According to DFT-PBEsol, GeAl [Cmmm, No. 65] has a unit cell volume (Z = 2) of 69.62 Å³.
According to DFT-r2SCAN, copper zinc sulfide (CuZnS₂) [I4̄2d, No. 122] has a unit cell volume (Z = 4) of 294.2 Å³ and a volume per atom of 18.39 Å³.
According to DFT-PBEsol, intermetallic BaAl₄ [I4/mmm, No. 139] has a unit cell volume of 229.2 Å³ and a number of atoms in the cell of 10.
At the DFT-r2SCAN level, lanthanum rhodium germanide (LaRhGe) [P6₃/mmc, No. 194] shows a unit cell volume of 134.5 Å³, a number of formula units Z of 2 and a volume per atom of 22.41 Å³.
According to DFT (LDA), ordered In₀.₈Ga₀.₂N [Imm2, No. 44] has a unit cell volume (20 atoms) of 287.9 Å³.
At the DFT-r2SCAN level, LiLaNBr [R3m] shows a unit cell volume (hexagonal axes) of 258.1 Å³ and a number of atoms in the cell of 12.
At the DFT-r2SCAN level, Co₃Si₂O₅(OH)₄ [P31m, No. 157] shows a cell volume of 180.4 Å³ and a number of formula units Z of 1.
At the PET-OMat-S (machine-learned potential) level, intermetallic TiW₂Ta₂ [Cm, No. 8] shows a conventional cell volume (10 atoms) of 170.3 Å³.